Crystal & Symmetry & Functional & Formation energy relative to the convex hull [meV/atom] & E$_{coh}$ [eV atom⁻¹] & N(E$_{F}$) [per eV per atom] & Bare linear specific-heat coefficient γ$_{b}$ [mJ/(mol K²)] & Volumetric mass density [g/cm^3] & Formation energy with SOC [eV atom⁻¹] \\
\hline
LaRhIr & Imma & r²SCAN & 0.0 & 6.26 & 0.41 & 2.88 & 12.74 & -0.760 \\